Calculated properties

- DyCu4Pb (F-43m): r2SCAN volume per atom 16.2 Å^3/atom
- Mn$_3$Sb$_2$ (P4$_2$/mcm): r²SCAN+rVV10 maximum local magnetic moment 4.17 μB, volume magnetization μ$_{0M}$ 0.00 T, lowest energy among non-FM spin configurations, referenced to FM -318.5 meV per magnetic atom
- kesterite copper nickel tin sulfide: PBE maximum local magnetic moment 0.79 μB, volume magnetization μ$_{0M}$ 0.00 T, abs(P(E$_F$)) 0.0 %, lowest energy among non-FM spin configurations, referenced to FM -1 meV per magnetic atom
- beta-indium(I) chloride: HSE06 theoretical energy band gap 2.32 eV
- BaPtSi (P213): r2SCAN root-mean-square band velocity at E$_F$ 5.33 10⁵ m/s
- scheelite sodium pertechnetate: PBE density 3.44 g/cm3, energy relative to competing phases -182 meV/atom, cohesion energy 5.09 eV atom⁻¹
- BaAlGe (P63/mmc): PBEsol with the coupling to phonons electronic specific heat coefficient γ 7.92 mJ/(mol K²)
- CuInSe$_2$:Li ([Li] = 10^17.2 cm⁻³, growth temperature 600 °C, anion share 1, Cu share 1): VASP (PBEsol with hybrid band edges) log10 p (cm^-3) 17.22, log10 of the compensating charge density in cm⁻³ 20.25, supersaturation expressed as a chemical potential difference -0.798 eV
- MoTcFeB$_2$ (Cmmm): r2SCAN volume per atom 10.3 Å^3/atom
- RbPbSb (P63mc): r²SCAN+rVV10 density 5.78 g/cm3, energy relative to competing phases -34 meV/atom, cohesion energy 2.66 eV atom⁻¹
- antifluorite Na2Se (Fm-3m), -2% uniaxial strain along [001]: PBE static k value 7.2
- FeAl$_3$O$_6$ (Pna2$_1$): r²SCAN+U maximum local magnetic moment 3.85 μB, volume magnetization μ$_{0M}$ 0.00 T, lowest energy among non-FM spin configurations, referenced to FM -50 meV per magnetic atom